When C11H11N3O4 (P-1, no. 2) is calculated with HSE06, the computed smallest valence-to-conduction band separation at the same k-point is 2.95 eV and the computed fundamental gap including spin–orbit effects is 2.92 eV.
We ran r2SCAN on SrPdPtGa5 (Imm2, no. 44) and found that its reflectivity for light of wavelength 450 nm is 61 %, its reflectivity for light of wavelength 550 nm is 66 %, its reflectivity for light of wavelength 633 nm is 67 % and its reflectivity for light of wavelength 650 nm is 69 %.
We ran PBEsol on W2MoSiC4 (P3m1) and found that its elastic modulus C33 is 463.3 GPa, its elastic modulus C44 is 35.55 GPa, its ν (Hill average) is 0.390, its speed of sound (longitudinal, polycrystalline) is 5.873 km/s, its S-wave velocity of the polycrystalline material is 2.497 km/s and its Θ_D (elastic) is 367.5 K.
We ran r2SCAN on L12 NbRu3 (Pm-3m, no. 221) and found that its unscreened Drude ħω_p is 8.07 eV, its lowest plasmon frequency is 10.27 eV, its localised surface plasmon Q factor (−ε_1/ε_2) for 633 nm light is 0.02, its fraction of incident sunlight absorbed by an opaque specimen is 28 %, its luminous transmittance T_lum for a 10 nm thin film is 12 % and its average interband dielectric loss factor ε″ over the 800–2500 nm band is 52.
We ran r2SCAN on Ir2PdZn4 (I4/mmm, no. 139) and found that its interband imaginary permittivity ε″ at 0.5 eV is 35, its interband imaginary permittivity ε″ at 0.75 eV is 31, its interband imaginary permittivity ε″ at 1 eV is 46, its interband imaginary permittivity ε″ at 1.25 eV is 31, its interband imaginary permittivity ε″ at 1.5 eV is 19 and its interband imaginary permittivity ε″ at 2 eV is 15.
We ran PBEsol+DMFT on tetragonal Nb4N3 and found that its maximum PM-phase persistent d-shell moment is 0.088 μB, its max. d-shell μ_inst is 1.630 μB and its quasiparticle mass renormalisation is 1.100.
When Ba2AuN (R3m, no. 160) is calculated with HSE06, the computed lowest direct bandgap is 1.405 eV.
We ran r2SCAN+rVV10 on La4CBi2 (I4/mmm, no. 139) and found that its avg. Bader charge (La) is 1.37 e, its avg. Bader charge (C) is -2.00 e and its avg. Bader charge (Bi) is -1.74 e.
When K4OCl2 (I4/mmm, no. 139) is calculated with N12, the V/N is 29.4 Å^3/atom.
When Ba2CoMoO6 (Fm-3m, no. 225) (at T = 300 K) is calculated with r2SCAN+U, the median mean free path Λ of thermal energy carriers is 26 nm, the median group speed of heat-conducting phonon modes is 2.9 km/s and the median heat-carrier lifetime is 8.4 ps.
We ran r2SCAN on ZrCuZn (P-62m) and found that its reflectivity for light of wavelength 450 nm is 54 %, its reflectivity for light of wavelength 550 nm is 60 %, its reflectivity for light of wavelength 633 nm is 60 % and its reflectivity for light of wavelength 650 nm is 59 %.
We ran r2SCAN shifted to the HSE06 gap on Ac(CN2)Cl (P2_1/m, no. 11) and found that its photon energy hν at the 1 per micron onset of direct absorption is 5.41 eV, its computed optical absorption onset relative to E_g is 0.36 eV, its photon energy hν at the 10 per micron onset of direct absorption is 5.61 eV, its α at 589 nm (direct transitions only) is 0.00 per μm and its maximum theoretical PV efficiency for a 0.5-micrometer-thick absorber (direct absorption only) is 0.0 %.